glassy SiTaMgOxNy (Si:Ta:Mg = 82:13:5, O:N = 61:39)
functional: DFT-HSE06
remark: a learned potential made the glass
calculated gap with tail states: 3.677 eV